Computed values

Calculations on SrIrIn3Ga (space group No. 51) with r²SCAN yield a formation enthalpy of -0.5 eV/atom. Calculations on RbRhSe2 (space group No. 166) with r²SCAN-L yield a formation enthalpy of -0.8 eV/atom. Calculations on Ti2Sn3S2Se8 (space group No. 156) with rev-vdW-DF2 yield a formation enthalpy of -0.7 eV/atom. Calculations on VW2TiSi8 (space group P4/mmm) with r²SCAN yield a formation enthalpy of -0.4 eV/atom. Calculations on PrCrN3 (space group No. 15) with MS2 yield a formation enthalpy of -0.8 eV/atom. Calculations on Cu6ZnGa3 (space group No. 11) with r²SCAN yield a formation enthalpy of -0.1 eV/atom. With LDA, we obtain for C15 YFe2 a formation enthalpy of 0.0 eV/atom. With r²SCAN, we obtain for Mg4PdPtGe2 (space group No. 187) a formation enthalpy of -0.5 eV/atom. With r²SCAN, we obtain for Mg2NbN3 (space group No. 14) a formation enthalpy of -1.2 eV/atom. With r²SCAN+SOC, we obtain for Au2Sn3 (space group No. 167) (remark: doubtful: it includes the strain energy of another functional's geometry) a formation enthalpy of -0.1 eV/atom. With HSE06, we obtain for Cu2MgGeSe4 (space group No. 82) a formation enthalpy of -0.6 eV/atom. With r²SCAN, we obtain for Ba2OsBiO6 (space group No. 148) a formation enthalpy of -2.1 eV/atom. With r²SCAN, we obtain for Ho2ScOs7B2 (space group No. 160) a formation enthalpy of -0.3 eV/atom. With r²SCAN, we obtain for Nb3W5 (space group No. 229) a formation enthalpy of 0.0 eV/atom. Calculations on Ca2Pt4AuGa3 (space group No. 115) with r²SCAN yield a formation enthalpy of -0.9 eV/atom. With r²SCAN+U, we obtain for LaMoO4 (space group No. 15) a formation enthalpy of -2.9 eV/atom. Calculations on ordered KTa0.5Nb0.5O3 (space group No. 107) with LDA yield a formation enthalpy of -3.2 eV/atom. Calculations on LaCd3Al2 (space group No. 191) with GAM yield a formation enthalpy of 0.1 eV/atom. Calculations on orthorhombic Zr3N4 (spin-unpolarized) with r²SCAN yield a formation enthalpy of -1.7 eV/atom. With PBEsol+SOC, we obtain for TaW2Ti2 (space group No. 139) (remark: doubtful: it includes the strain energy of another functional's geometry) a formation enthalpy of 0.0 eV/atom. Calculations on TlAg2RuF8 (space group No. 10) with r²SCAN yield a formation enthalpy of -1.7 eV/atom. With r²SCAN, we obtain for Ce2CrN3 (space group No. 71) a formation enthalpy of -1.5 eV/atom. Calculations on Mg11Ir4In9 (space group No. 65) with r²SCAN yield a formation enthalpy of -0.2 eV/atom. With r²SCAN, we obtain for ordered Cu3Ga0.5Al0.5 (space group No. 187) a formation enthalpy of -0.1 eV/atom.